Computed values

* Cu2RuW [No. 139]: LDA volume of the unit cell (8 atoms) 101.8 Å³
* Nb4Li2O11 [No. 12]: r2SCAN+rVV10 unit cell volume 445.3 Å³, number of atoms in the cell 34
* Zn6NPBi2 [No. 225]: vdW-DF2 unit-cell volume 859.8 Å³, number of atoms in the cell 40
* TaAlO3 [No. 8]: r2SCANh unit cell volume 312.3 Å³, number of formula units Z 6, volume per atom 10.41 Å³
* ordered W0.5Mo0.5N [No. 107]: PET-OMat-S (machine-learned potential) unit cell volume (8 atoms) 93.81 Å³
* Zn2Hg2MgTe5 [No. 119]: r²SCAN conventional cell volume (20 atoms) 645.7 Å³
* Ac2SH4 [No. 166]: r2SCAN+SOC volume of the unit cell (hexagonal axes, 21 atoms) 348.8 Å³
* CsSrLaWO6 [F-43m]: r²SCAN unit cell volume (40 atoms) 643.6 Å³
* B1 SrS: revPBE unit cell volume (8 atoms) 228.4 Å³, volume per atom 28.55 Å³
* Chevrel-phase PbMo6S8: LDA unit-cell volume (hexagonal axes, Z = 3) 804.3 Å³
* NiPt2Co [No. 65]: LDA (remark: not the ground state) volume of the conventional unit cell 99.90 Å³, number of atoms in the cell 8
* Al2B4N3P3 [No. 38]: r2SCAN+rVV10 conventional cell volume (24 atoms) 336.8 Å³
* V2CuNi5 [Cmmm]: SevenNet-l3i5 (machine-learned potential) cell volume V 179.5 Å³, number of atoms in the cell 16
* ZnK2Se2 [No. 72]: vdW-DF2 conventional cell volume 638.7 Å³, number of atoms in the cell 20, volume per atom 31.94 Å³
* ordered In0.4Al0.6P [No. 5]: PBEsol volume of the conventional unit cell 444.5 Å³, number of atoms in the cell 20
* Co6LuGe6 [No. 191]: r²SCAN conventional cell volume (13 atoms) 169.3 Å³, volume per atom 13.02 Å³
* Ca3Al11 [Immm]: r²SCAN volume of the conventional unit cell (28 atoms) 566.2 Å³
* GaPt5Ba5 [No. 38]: r²SCAN volume of the conventional unit cell 638.4 Å³, number of atoms in the cell 22, volume per atom 29.02 Å³
* Bi3Nb2Ta [No. 109]: HISS cell volume 533.9 Å³, number of formula units Z 4
* Ni3Ir2CoSi6 [No. 99]: PBEsol cell volume V 145.7 Å³, number of formula units Z 1, volume per atom 12.15 Å³
* PbCuLa3S7 [No. 173]: HSE06 cell volume V (Z = 2) 572.1 Å³
* MgO [Fm-3m]: WC unit cell volume 76.19 Å³, number of atoms in the cell 8
* CsCl-type RuV: optB88-vdW unit cell volume (Z = 1) 27.06 Å³, volume per atom 13.53 Å³
* PtMo2NbSe8 [No. 10]: r2SCAN+rVV10 unit cell volume 258.8 Å³, number of atoms in the cell 12